Within r2SCAN, Ca2ScNbO6 in P21/c (at 600 K) is found to have a frequency below which heat is carried in 100 nm grains (50%) of 95 cm-1 and a frequency below which heat is carried in 100 nm grains (90%) of 305 cm-1.

DyCrTeO6 in P-31c (at 300 K) was studied in r2SCAN+U, where its frequency below which heat is carried in 100 nm grains (50%) equals 91 cm-1 and its frequency below which heat is carried in 100 nm grains (90%) equals 322 cm-1.

Within r2SCAN+U, hexagonal delafossite silver ferrite (T = 300 K) is found to have a frequency below which heat is carried in 100 nm grains (50%) of 118 cm-1 and a frequency below which heat is carried in 100 nm grains (90%) of 273 cm-1.

Within r2SCAN+rVV10, the potassium zinc antimonide KZnSb in #194 (T = 300 K) is found to have a frequency below which heat is carried in 100 nm grains (50%) of 61 cm-1 and a frequency below which heat is carried in 100 nm grains (90%) of 118 cm-1.

Within r2SCAN, CdZnSi<sub>2</sub>P<sub>4</sub> in #82 (T = 300 K) is found to have a frequency below which heat is carried in 100 nm grains (50%) of 65 cm-1 and a frequency below which heat is carried in 100 nm grains (90%) of 199 cm-1.

Within r2SCAN, barium tungstate-II (T = 600 K) is found to have a frequency below which heat is carried in 100 nm grains (50%) of 45 cm-1 and a frequency below which heat is carried in 100 nm grains (90%) of 392 cm-1.

the cerium aluminum vanadium sulfide Ce<sub>3</sub>AlVS<sub>7</sub> in #173 (T = 300 K) was studied in r2SCAN, where its frequency below which heat is carried in 100 nm grains (50%) equals 47 cm-1 and its frequency below which heat is carried in 100 nm grains (90%) equals 153 cm-1.

Within r2SCAN+rVV10, Y<sub>4</sub>GeTe<sub>4</sub> in #12 (T = 300 K) is found to have a frequency below which heat is carried in 100 nm grains (50%) of 57 cm-1 and a frequency below which heat is carried in 100 nm grains (90%) of 130 cm-1.

LiSrSbS<sub>3</sub> in #14 (T = 300 K) was studied in r2SCAN, where its frequency below which heat is carried in 100 nm grains (50%) equals 43 cm-1 and its frequency below which heat is carried in 100 nm grains (90%) equals 100 cm-1.

Within r2SCAN+rVV10, the holmium silver telluride HoAgTe<sub>2</sub> in #113 (T = 300 K) is found to have a frequency below which heat is carried in 100 nm grains (50%) of 32 cm-1 and a frequency below which heat is carried in 100 nm grains (90%) of 90 cm-1.

gamma-barium metaphosphate (T = 300 K) was studied in r2SCAN, where its frequency below which heat is carried in 100 nm grains (50%) equals 64 cm-1 and its frequency below which heat is carried in 100 nm grains (90%) equals 508 cm-1.

the barium magnesium bismuth antimonide Ba<sub>2</sub>MgBiSb in #36 (T = 300 K) was studied in r2SCAN+rVV10, where its frequency below which heat is carried in 100 nm grains (50%) equals 36 cm-1 and its frequency below which heat is carried in 100 nm grains (90%) equals 80 cm-1.

the zirconium telluride Zr<sub>5</sub>Te<sub>6</sub> in #164 (T = 600 K) was studied in r2SCAN+rVV10, where its frequency below which heat is carried in 100 nm grains (50%) equals 46 cm-1 and its frequency below which heat is carried in 100 nm grains (90%) equals 111 cm-1.

Within r2SCAN, HoVO4 in I41/a (at 600 K) is found to have a frequency below which heat is carried in 100 nm grains (50%) of 80 cm-1 and a frequency below which heat is carried in 100 nm grains (90%) of 351 cm-1.

BaGd2ZnO5 in Pnma (at 300 K) was studied in r2SCAN, where its frequency below which heat is carried in 100 nm grains (50%) equals 56 cm-1 and its frequency below which heat is carried in 100 nm grains (90%) equals 235 cm-1.

Within r2SCAN, beta-PrZnPO in #166 (T = 300 K) is found to have a frequency below which heat is carried in 100 nm grains (50%) of 80 cm-1 and a frequency below which heat is carried in 100 nm grains (90%) of 142 cm-1.